SnRh₃ (space group I4/mmm, tetragonal), -2% biaxial strain in the (100) plane
functional: DFT (PBEsol)
calculated band gap: 0.00 eV

silane (SiH₄) (space group I4̄3m, cubic)
functional: r2SCAN+D3(BJ)
calculated band gap: 7.27 eV

CoNb₃ (space group Pm3̄n, cubic)
functional: r2SCAN-L
calculated band gap: 0.00 eV

BaB₂SiS₆ (space group P1, triclinic)
functional: hybrid DFT (HSE06)
calculated band gap: 3.78 eV

Ga₃Fe₂Mn₄ (space group P3̄m1, trigonal)
functional: DFT (r2SCAN)
calculated band gap: 0.00 eV

CdHg₄MgLi₂ (space group R3̄m, rhombohedral)
functional: DFT (r2SCAN)
calculated band gap: 0.00 eV

Pt₃Rb₂S₄ (space group Fmmm, orthorhombic)
functional: HSE06@PBE
calculated band gap: 2.39 eV

BiPbLiCl₆ (space group P3̄1c, trigonal)
functional: r2SCAN+rVV10
calculated band gap: 3.44 eV

Al₃AgCo₂ (space group P3m1, trigonal)
functional: DFT (LDA)
calculated band gap: 0.00 eV

Sn₃Ge₂S₁₀ (space group P3̄m1, trigonal), -2.4% biaxial strain in the (0001) plane, other dimensions held
functional: DSH
calculated band gap: 1.71 eV

Ga₅InP₂Sb₄ (space group P3m1, trigonal)
functional: DFT (PBEsol)
calculated band gap: 0.00 eV

GaAg₂BS₄ (space group I4̄, tetragonal)
functional: GW (G0W0@r2SCAN)
calculated band gap: 2.89 eV

Bi₂Sb₂SSeTe₄ (space group Cm, monoclinic)
functional: M06-2X
calculated band gap: 2.72 eV

NbPtAuZn (space group P4mm)
functional: DFT (r2SCAN)
calculated band gap: 0.00 eV

yttrium fluoride (YF₃) (space group P3̄c1, trigonal)
functional: DFT (r2SCAN)
calculated band gap: 8.45 eV

tungsten triselenide (WSe₃) (space group Im3̄, cubic), -3% biaxial strain in the (001) plane, other dimensions held
functional: DFT (PBEsol)
calculated band gap: 0.00 eV

Cd₂PbTe₃ (space group C2/c, monoclinic)
functional: DFT (r2SCAN)
calculated band gap: 0.00 eV

wolframite InTaO4 (space group P2/c)
functional: hybrid DFT (HSE06)
calculated band gap: 5.34 eV

GaAlLi₂I₈ (space group C2, monoclinic), +1.5% uniaxial strain along [001]
functional: DD-PBE0
calculated band gap: 4.91 eV

TaW4 (space group R-3m)
functional: OFR2
calculated band gap: 0.00 eV

Mn₂VNb₃ (space group P4/mmm, tetragonal)
functional: DFT (r2SCAN)
calculated band gap: 0.00 eV

RhRbS₂ (space group R3̄m, rhombohedral)
functional: r2SCANh
calculated band gap: 2.00 eV

PbCdLi₂O₄ (space group P2/m, monoclinic)
functional: hybrid DFT (HSE06)
calculated band gap: 2.02 eV

Zr3TeI7 (space group P3m1)
functional: hybrid DFT (HSE06)
calculated band gap: 1.10 eV